First-principles data

Crystal & Symmetry & Functional & Result \\
\hline
Ti2GeWN6 & #73 & r2SCAN & conventional cell volume (80 atoms) 842.4 Å³; volume per atom 10.53 Å³ \\
Cd2Pb3S3Se2 & #44 & r2SCAN & volume of the conventional unit cell (20 atoms) 655.7 Å³ \\
Ba3CaAl8 & #160 & r2SCAN & unit-cell volume (hexagonal axes) 884.9 Å³; number of atoms in the cell 36 \\
C40H26Br2 & #5 & r2SCAN+rVV10 & unit-cell volume 1425 Å³; number of formula units Z 2 \\
NiTa3S6 & #182 & r2SCAN & volume of the unit cell 346.2 Å³; number of atoms in the cell 20; volume per atom 17.31 Å³ \\
KLiAg2I4 & #23 & PBEsol & cell volume V (16 atoms) 541.1 Å³; volume per atom 33.82 Å³ \\
rock-salt lithium chloride & - & revPBE+D3(BJ) & cell volume (Z = 4) 126.3 Å³ \\
TaNbO5 & #8 & PBE+D3 & unit cell volume (14 atoms) 196.6 Å³; volume per atom 14.04 Å³ \\
YMn2Si2 & #139 & r2SCAN & conventional cell volume (Z = 2) 158.0 Å³ \\
CaMnO2 & P4/mmm & r2SCAN+U & unit cell volume (Z = 1) 49.36 Å³; volume per atom 12.34 Å³ \\
Rb2PbTe2 & #72 & PET-OMAD-S (machine-learned potential) & unit cell volume (Z = 4) 913.1 Å³ \\
WGeSi & #107 & SevenNet-l3i5 (machine-learned potential) & unit cell volume (Z = 2) 86.98 Å³ \\
antifluorite potassium sulfide & - & MACE-MPA-0 (machine-learned potential) & unit cell volume (Z = 4) 419.0 Å³; volume per atom 34.92 Å³ \\
MgZn4O5 & #119 & r2SCAN & conventional cell volume 237.0 Å³; number of atoms in the cell 20 \\
Cs2DyLuS4 & #164 & r2SCAN+rVV10 & conventional cell volume 222.8 Å³; number of formula units Z 1 \\
Hf3WSi2 & #5 & PBE & unit cell volume 420.0 Å³; number of formula units Z 4 \\
Mg5ZnO6 & #12 & rigid-ion Morse (force field) & volume of the unit cell 226.7 Å³; number of formula units Z 2; volume per atom 9.448 Å³ \\
niobium dioxide & #71 & r2SCAN+D4 & unit cell volume (Z = 12) 475.6 Å³; volume per atom 13.21 Å³ \\
Li3MgNbO5 & #8 & r2SCAN+U & unit-cell volume (Z = 2) 185.6 Å³ \\
Pt5S8Se2 & P-3m1 & r2SCAN+D3(BJ) & unit cell volume 285.2 Å³; number of formula units Z 1 \\
Pd2CuSn & P4/mmm & r2SCAN-L & unit cell volume 62.87 Å³; number of atoms in the cell 4 \\
Sc2PbN & #194 & r2SCAN & conventional cell volume (8 atoms) 139.8 Å³ \\
ZrTaV4 & #8 & PET-OMAD-S (machine-learned potential) & unit cell volume (Z = 8) 731.7 Å³; volume per atom 15.24 Å³ \\
Ba2TaO4 & #139 & PBEsol & volume of the unit cell (Z = 2) 219.5 Å³ \\